Simulation summary

Crystal & Space group & System & Functional & Mean electron effective mass [m_e] \\
\hline
MgCO3 & Pnma & - & DFT-r2SCAN & 2.00 \\
C$_{13}$H$_{7}$F$_{4}$N & Pc & - & r2SCAN+rVV10 & 5.50 \\
La2CdO4 & C2/m & - & DFT-r2SCAN & 0.73 \\
TlGaF$_{6}$ & R$\bar{3}$ & - & DFT (LDA) & 0.53 \\
Ga$_{2}$S$_{3}$ (digallium trisulfide) & I4$_{1}$md & [001] axis strained uniaxially by -1% & DFT-PBEsol & 0.28 \\
Mg$_{2}$CdZnTe$_{4}$ & Cm & - & DFT-r2SCAN & 0.14 \\
C$_{38}$H$_{8}$F$_{20}$Mo$_{2}$N$_{2}$O$_{8}$ & P$\bar{1}$ & - & r2SCAN+rVV10 & 30.00 \\
SrCe$_{2}$ZnN$_{4}$ & Cmcm & - & DFT-r2SCAN & 10.00 \\